Simulation summary

We ran r2SCAN on La3Pt8Ag (R3m) and found that its interband contribution to ε$_2$ at 3 eV is 15 and its interband contribution to ε$_2$ at 5 eV is 9.0. When Y3TaO7 (Cmcm) is calculated with r2SCAN, the longest Ta–neighbour distance in the first coordination sphere is 1.992 Å. When Ba3CaGeN4 (Pnna) is calculated with r2SCAN, the E$_f$ is -0.75 eV atom⁻¹. We ran r2SCAN on monoclinic Pb$_2$(SeO$_4$)F$_2$ (C2/c) and found that its electron density-of-states effective mass is 1.5 m_0, its effective density of states in the conduction band at room temperature is 4.7e+19 cm^-3, its CB1–CB2 separation is 0.42 eV, its hole mass is 1.3 m_0, its density-of-states mass m$_d$* for holes is 3.0 m_0 and its effective DOS N$_v$ (T = 300 K) is 1.3e+20 cm^-3. We ran HSE06+BSE on SrGeF6 (Fm-3m) and found that its binding energy of the lowest zero-momentum exciton is 3.098 eV, its excitation energy of the lowest-lying bright excitonic state is 6.507 eV and its refractive index at 589 nm including excitonic effects is 1.361. When cubic Zr6RuCl15 (Im-3m, no. 229) is calculated with r2SCAN, the mean-field ordering temperature is 31 K and the Curie–Weiss temperature is 29 K. We ran HSE06 + spin-orbit coupling on n-type conduction in tetragonal Cd$_4$BeSe$_5$ (I$\bar{4}$) and found that its Seebeck coefficient (1e+18 cm⁻³ doping, 900 K) is -388 μV K⁻¹, its Seebeck coefficient (1e+19 cm⁻³ doping, 900 K) is -201 μV K⁻¹ and its Seebeck coefficient (1e+20 cm⁻³ doping, 900 K) is -69 μV K⁻¹. When orthorhombic Pb2USe4 (Pbam, no. 55) is calculated with r²SCAN+rVV10, the uranium site moment is 2.00 Bohr magnetons.